{"formula": "SrNiF₄", "sg": "P2₁/c, No. 14", "xc": "r²SCAN+U", "M_tot [μB per formula unit]": 0.00}